Calculated properties

HSE06 + spin-orbit coupling gives LaMg3As3 [#194] an undoped Seebeck coefficient at 600 K of -440 uV/K and an undoped Seebeck coefficient at 900 K of -368 uV/K.
r2SCAN + spin-orbit coupling gives CuGa5S8 [P-42m] an undoped Seebeck coefficient at 900 K of -636 uV/K.
r2SCAN + spin-orbit coupling predicts that CaRhF5 [#15] (remark: The undoped crystal's own electrons and holes change the coefficient by 10 μV/K or more up to 10¹⁹ per cm³ at 900 K, and the second set's often at heavier doping and lower temperature too. Those values, of which some even have their sign reversed, hang on the gap, and on giving electrons and holes the same relaxation time. r2SCAN usually makes a gap too narrow. HSE06 gives these bands a gap of 3.11 eV; The holes are so heavy that they may hop rather than move in bands, which the calculation assumes) has a Seebeck coefficient α (undoped, direction of maximum σ, T = 600 K) of -878 uV/K, a Seebeck coefficient α (undoped, direction of maximum σ, T = 900 K) of -671 uV/K, a S (undoped, second-best conducting axis, 600 K) of -735 uV/K, a S (undoped, second-best conducting axis, 900 K) of -428 uV/K, an undoped Seebeck coefficient along the third-best conducting direction at 600 K of 95 uV/K and an undoped Seebeck coefficient along the third-best conducting direction at 900 K of 202 uV/K.
r2SCAN + spin-orbit coupling predicts that Cu2HgGeTe3S [#8] (remark: The undoped crystal's own electrons and holes change the coefficient by 10 μV/K or more up to 10²⁰ per cm³ at 300 K, up to 10²⁰ at 600 K and up to 10²⁰ at 900 K, and the second set's often at heavier doping and lower temperature too. Those values, of which some even have their sign reversed, hang on the overlap, and on giving electrons and holes the same relaxation time. r2SCAN can close a real gap. HSE06 gives these bands a gap of 0.27 eV) has an undoped Seebeck coefficient at 300 K of 7 uV/K, an undoped Seebeck coefficient at 600 K of -8 uV/K and an undoped Seebeck coefficient at 900 K of -22 uV/K.